At the r²SCAN level, monoclinic BiGa2La8 (C2/m) shows a bandwidth of hyperbolic dispersion of 0.00 eV and a mean imaginary part of the interband dielectric function from 800 to 2500 nm of 48.

According to r²SCAN, tetragonal Zn4Ag2La (I4/mmm) has a ΔH_f of -0.25 eV/atom.

According to r2SCAN with HSE06 band edges, a V_S center in tetragonal SrS3 (P-42_1m) (4e site (0.18, 0.68, 0.47)) (remark: further charges may be stable) has a FWHM at room temperature of the luminescence from electron capture by a centre of charge +1 of 0.31 eV.

At the r2SCAN + SOC level, orthorhombic SnAg2BaS4 (I222) (remark: The undoped crystal's own electrons and holes change the coefficient by 10 μV/K or more up to 10¹⁸ per cm³ at 900 K, and the second set's often at heavier doping and lower temperature too. Those values hang on the gap, and on giving electrons and holes the same relaxation time. r2SCAN usually makes a gap too narrow. HSE06 gives these bands a gap of 1.38 eV) shows a S (undoped, τ ∝ 1/DOS, 600 K) of -354 μV K⁻¹ and a S (undoped, τ ∝ 1/DOS, 900 K) of -232 μV K⁻¹.

According to r2SCAN+U, triclinic Cr4OF11 (P-1) has a NN Cr–O separation of 1.78 Å and a NN Cr–F separation of 1.90 Å.

According to vdW-DF, hexagonal Co6TiGe6 (P6/mmm) has a volume of 13.9 Å^3/atom.

At the HSE level, a H_i center in monoclinic GaTeF (Pm) shows a charge-state transition level (−/+) referenced to the VBM of 2.21 eV and a charge-state transition level (−/+) under the CBM of 0.67 eV.

At the r²SCAN level, tetragonal PuKF4 (P4/mmm) shows a magnitude of the Pu spin magnetic moment with spin-orbit coupling of 4.33 μ_B.

According to r²SCAN, orthorhombic Ga2InPd (Cmcm) has an absorptive part of the interband relative permittivity at 0.5 eV of 53, an absorptive part of the interband relative permittivity at 0.75 eV of 47, an absorptive part of the interband relative permittivity at 1 eV of 59, an absorptive part of the interband relative permittivity at 1.25 eV of 60, an absorptive part of the interband relative permittivity at 1.5 eV of 45 and an absorptive part of the interband relative permittivity at 2 eV of 34.

According to r²SCAN, tetragonal Ga7NiSr2 (P-4m2) has a lightness (L*) of 82, a CIELAB a* of 0.00, a color parameter b* of 5 and a C* of 5.

At the r2SCAN+U+rVV10 level, monoclinic TiIn2Cl5 (Cm) shows a ΔH_f of -1.36 eV/atom.

When Ti on Ge is measured, the Schottky barrier for electrons is 0.56 eV (n-type). At the r2SCAN+rVV10 with HSE06 band edges level, the Ti(0001)/Ge(111) contact, coincidence cell 2 (remark: this method failed a lab check: a barrier's change between two metals on one substrate) shows an n-type barrier height of 0.721 eV and a p-type barrier height of -0.0499 eV.

According to r2SCAN+rVV10 shifted to the HSE06 gap, monoclinic Pu2KRbCl8 (P2/m) has a principal refractive index at 589 nm (31° from a) of 1.59, an index of refraction along b at a wavelength of 589 nm of 1.66 and a principal refractive index at 589 nm (axis inclined 30° to c) of 1.67.

At the r²SCAN level, orthorhombic NaAs3O4I2 (Amm2) shows a volume of 18.0 Å^3/atom.

At the r²SCAN level, Mg6Bi2AsN (Fm-3m) shows a m*_DOS (electrons) of 0.051 mₑ, a N_c at room temperature of 2.9e+17 cm⁻³, an energy of the next conduction band above the lowest one of 0.27 eV, a hole effective mass of 0.42 mₑ, a m*_DOS,h of 1.3 mₑ and an effective DOS N_v (T = 300 K) of 3.6e+19 cm⁻³.

At the r²SCAN level, K2C2O4 (Pbam) shows a one-dimensional rms displacement of K atoms at 298 K of 0.138 Å, a one-dimensional rms displacement of C atoms at 298 K of 0.113 Å and a one-dimensional rms displacement of O atoms at 298 K of 0.151 Å.

According to r²SCAN, cubic Pt7Sb (Fm-3m) has a shear modulus of 33.2 GPa, a Young's modulus of elasticity of 95.3 GPa, a Poisson's ratio of 0.43, a mass per unit volume of 19.4 g/cm3, a bulk modulus under hydrostatic loading of 239 GPa and a universal elastic anisotropy index of 0.24.

According to r2SCAN+rVV10, Rb3Dy2HoS6 (C2/m) (remark: 4f levels left out) has an E_above_hull of 0.0 meV atom⁻¹ and a mass per unit volume of 4.86 g/cm3.

According to r²SCAN, cubic SrKSb (F-43m) has a volume of 42.7 Å^3/atom.

At the r²SCAN level, CsAgSiF6 (P312) shows an ab-plane hole mass of 20 mₑ.

At the r²SCAN level, tetragonal Au2Cu (I4/mmm) shows a ΔH_f of -0.05 eV/atom.

At the r²SCAN level, orthorhombic Ir2NiSc3 (Cmmm) shows a per-atom electron population of the occupied Sc(3d) states of 1.9, a scandium 3d band centre (filled states only, Fermi level at zero) of -2.74 eV, a per-atom electron population of the occupied Ni(3d) states of 8.9, a nickel 3d band centre (filled states only, Fermi level at zero) of -2.00 eV, a per-atom electron population of the occupied Ir(5d) states of 8.1 and an iridium 5d band centre (filled states only, Fermi level at zero) of -3.08 eV.

According to GAM, tetragonal Ta7Nb (P4/mmm) has an average DOS within approximately ±0.2 eV of the Fermi level of 1.355 states/eV per atom.

According to r2SCAN+rVV10 with HSE06 band edges, an I_Te center in monoclinic MgCa5Te6 (C2/m) (Wyckoff position 4i (0.26, 0, 0.74), at the chemical potential limit that most favours the defect) has an E_f(q = +1, E_F = E_VBM) of -1.32 eV and an E_f(q = 0, E_F = E_VBM) of 1.02 eV.